DFT results

With r2SCAN meta-GGA, we obtain for Sc2CoSi2 (Pbam) a volume of 15.8 Å³/atom.
With BLYP, we obtain for B2 AlRu (Pm$\bar{3}$m, cubic) a net magnetic moment of 0.00 μB/atom.
With r2SCAN+rVV10, we obtain for SnGe$_{2}$F$_{8}$ (C2/m, monoclinic) an exfoliation energy of 14.4 meV/Å², an exfoliation energy of 43 meV/atom, a layer ionisation energy of 7.36 eV and a layer electron affinity of 3.26 eV.
Calculations on CuNiZr (I4mm, tetragonal) with r2SCAN meta-GGA yield a resistivity times mean free path along worst axis of 16.9 ×10⁻¹⁶ Ω m².
Calculations on electrons in double perovskite NbInCa$_{2}$O$_{6}$ with HSE06 with spin–orbit coupling yield a highest power factor over relaxation time (with a coefficient of at least 100 microvolt per K, 300 K) of 8.3 ×10¹⁰ W/(m K² s).
Calculations on Ba3IrO6 (P4/mnc) with r2SCAN meta-GGA yield an electron density of states mass of 1.8 m_e, an effective density of conduction states at 300 K of 6.1e+19 per cm³, a distance to the next conduction band of its spin of 0.10 eV, a hole mass of 3.2 m_e, a hole density of states mass of 6.6 m_e and an effective density of valence states at 300 K of 4.3e+20 per cm³.
With r2SCAN+rVV10, we obtain for Tl$_{2}$POF$_{5}$ (I4mm, tetragonal) an electron density of states mass of 1.1 m_e, an effective density of conduction states at 300 K of 2.8e+19 per cm³, a distance to the next conduction band of 0.95 eV, a hole mass of 1.3 m_e, a hole density of states mass of 2.3 m_e and an effective density of valence states at 300 K of 8.6e+19 per cm³.
With r2SCAN+U and HSE06, we obtain for FeSr$_{3}$SbO$_{7}$ (I4mm, tetragonal) an electronic permittivity of 3.91, an ionic permittivity of 14.8, a refractive index of 1.98, a birefringence of 0.049, a reflectance below the gap of 0.108 and an electronic polarisability of 19.3 Å³ per formula unit.
Calculations on Pb$_{2}$KCsO$_{3}$ (C2, monoclinic) with MACE-MPA-0 (machine-learned potential) yield a bulk modulus of 18 GPa.
With DFT (PBEsol), we obtain for Al$_{3}$Ni$_{2}$Nb (P4/mmm, tetragonal) (remark: without LO-TO splitting) a highest zone-center phonon frequency of 361 cm-1.
With r2SCAN meta-GGA, we obtain for Ca3PdPt2 (Cmmm) a unscreened plasma energy of free electrons of 3.80 eV, a least unscreened plasma energy over polarisations of 3.54 eV, a lowest plasmon of 10.30 eV, a plasmonic quality −ε1/ε2 at 633 nm of 1.1, a sunlight absorbed by an opaque piece of 32 % and a daylight through a 10 nm film of 38 %.
With r2SCAN+rVV10, we obtain for Rb2PbCl6 (Fm-3m) a distance to the next valence band of 0.00 eV.